DFT results

1. N4SrTaTiZr in R3m, no. 160: r2SCAN bulk modulus 224 GPa
2. Li2NbO6P in R-3, no. 148: PBEsol formation energy -2.34 eV/atom